| Crystal | Symmetry | System | Functional | Mean lattice thermal conductivity at 300 K by the Boltzmann equation in a learned potential [W/(m K)] | Lattice thermal conductivity in its best direction at 300 K by the Boltzmann equation in a learned potential [W/(m K)] | Lattice thermal conductivity in its worst direction at 300 K by the Boltzmann equation in a learned potential [W/(m K)] | Ratio of the best direction's lattice thermal conductivity to the worst's at 300 K by the Boltzmann equation in a learned potential | Mean lattice thermal conductivity with one isotope of each element at 300 K by the Boltzmann equation in a learned potential [W/(m K)] | Mean width of the phonons, as a share of their frequency, at 300 K by the Boltzmann equation in a learned potential [%] |
|---|---|---|---|---|---|---|---|---|---|
| NaCuO₂ | Cmcm, No. 63 | temperature: 300 | Boltzmann equation in PET-MAD, on a structure that the potential relaxed and DFT didn't | 8.94 | 18.37 | 3.96 | 4.64 | 9.02 | 2.37 |